Within r2SCAN, BeZn3S4 in I-42m, No. 121 (600 K) is found to have a lattice thermal conductivity within one 100 nm grain (a) of 4.0 W/(m K), a lattice thermal conductivity within one 100 nm grain (b) of 4.0 W/(m K) and a lattice thermal conductivity within one 100 nm grain (c) of 3.7 W/(m K).
Within r2SCAN+U, V2CrKO7 in P2/c, No. 13 (300 K) is found to have a lattice thermal conductivity within one 100 nm grain (a) of 1.1 W/(m K), a lattice thermal conductivity within one 100 nm grain (b) of 3.7 W/(m K) and a lattice thermal conductivity within one 100 nm grain (c) of 4.8 W/(m K).
Within r2SCAN, SrIn2SnO6 in R-3 (at 600 K) is found to have a lattice thermal conductivity within one 100 nm grain (a) of 3.7 W/(m K), a lattice thermal conductivity within one 100 nm grain (b) of 3.7 W/(m K) and a lattice thermal conductivity within one 100 nm grain (c) of 1.6 W/(m K).
Within r2SCAN, Cu3Sr2O4Cl2 in I4/mmm, No. 139 (600 K) is found to have a lattice thermal conductivity within one 100 nm grain (a) of 2.6 W/(m K), a lattice thermal conductivity within one 100 nm grain (b) of 2.6 W/(m K) and a lattice thermal conductivity within one 100 nm grain (c) of 0.57 W/(m K).